formula; space group; system; functional; mean isomer shift δ with respect to InSb [mm/s]
Sb2ScZn; Cm; 121Sb Mössbauer spectrum; r²SCAN; -0.73
AsCa2Ni4Sb3; P-4m2; 121Sb Mössbauer spectrum; r²SCAN; 1.50
Au5GeSb4; I4/mmm; 121Sb Mössbauer spectrum; r²SCAN; -1.87
Br2LiO4Sb3; Amm2; 121Sb Mössbauer spectrum; r²SCAN; -6.99